{"formula": "tetragonal SnGa2Te", "sg": "I-42d, No. 122", "xc": "r2SCAN+rVV10", "largest longitudinal-mode acousto-optic figure of merit [10⁻¹⁵ s³/kg]": 274.46, "maximum Brillouin figure of merit n⁷p²/(ρv) [10⁻⁹ m² s/kg]": 14387, "orientation-averaged dn/dp [10⁻³ per GPa]": -74.19, "maximum stress-optic constant C [per TPa]": 16.03}